crystal  space group  method  main peak of electron energy loss by TDDFT [eV]
MgRu4Si3  P4/mmm  time-dependent r2SCAN  24.6